Simulation summary

Task: estimate the LDA result for GaAl5P4As2 in Cm.
Answer: unit-cell volume (Z = 2) 497.2 Å³ and volume per atom 20.72 Å³